Simulation summary

Compound  Symmetry  Theory  Magnetic moment per formula unit [μB]
MoWN4  P-6m2  r2SCAN  0.00